Computed values

compound	symmetry	functional	remark	result
Ca4MgNb3N8	R-3m	DFT (r2SCAN)	-	Ca 3d partial density of states at the Fermi level per eV per Ca atom 0.12; Nb 4d partial density of states at the Fermi level per eV per Nb atom 0.41; N 2p partial density of states at the Fermi level per eV per N atom 0.069
Mg6MnFeO8	P4/mmm, no. 123	r2SCAN+U	-	EFG tensor eigenvalue Vzz for Mn 1.22 ×10²¹ V/m²; asymmetry parameter of the electric field gradient at Mn 0.00; Mn quadrupolar coupling constant CQ (absolute value) 9.75 MHz; highest NQR transition frequency for Mn 2.92 MHz; EFG tensor eigenvalue Vzz for Fe 17.9 ×10²¹ V/m²; asymmetry parameter of the electric field gradient at Fe 0.00
HRhS2	Pmn21	HSE06+D3(BJ)	-	calculated energy band gap 1.38 eV
La5CoSi2	Pbam, no. 55	DFT (r2SCAN)	-	real dielectric function ε1(633 nm) 3.4; imaginary part of the relative permittivity at 633 nm 21
PTe	Cmcm, no. 63	SCAN+rVV10	doubtful: it includes the strain energy of another functional's geometry	formation energy per atom 0.42 eV/atom
ZrTi3Se6	R-3, no. 148	DFT (r2SCAN)	-	shear modulus of elasticity 42.6 GPa; Young's modulus 102 GPa; Poisson's ratio 0.20; density 5.38 g/cm^3; bulk modulus under hydrostatic loading 57.1 GPa; universal anisotropy factor AU 0.16
BaSrMgSi2O7	P21, no. 4	hybrid DFT (HSE06)	-	electronic part of the relative permittivity (εel) 2.70; index of refraction 1.64; optical birefringence 0.021; below-gap reflectance 0.059; electronic polarisability 15.0 Å³ per formula unit
AuAl2(111)/monolayer MoSi2N4	-	r2SCAN+rVV10	-	work per unit area to rigidly separate the interface 0.318 J m⁻²; interlayer spacing at the contact 3.284 Å; contact work function 4.345 eV; vacuum level shift on adding the 2D layer -0.479 eV
Tl2RaBr8	C2/m	hybrid DFT (HSE06)	-	calculated direct band gap 2.44 eV; calculated band gap with SOC 2.34 eV; calculated direct band gap with SOC 2.34 eV
Sc2Ru3Sn	Cmmm, no. 65	rev-vdW-DF2	-	V/N 16.2 Å^3/atom
La5YAl6	Immm, no. 71	DFT (r2SCAN)	metallic, and in good metals electrons carry most of the heat	K/μ 1.78; speed of sound (longitudinal) 4.38 km s⁻¹; transverse speed of sound 2.48 km s⁻¹; Debye-averaged speed of sound 2.76 km s⁻¹; Debye temperature θD 274 K; minimum lattice thermal conductivity 0.58 W/(m·K)
TaCo6Be	Fm-3m	DFT (r2SCAN)	-	total magnetic moment per atom 0.89 μB/atom